At the DFT-r2SCAN level, LiTiF4 (I-4m2) shows a volume per atom of 12.3 Å³/atom.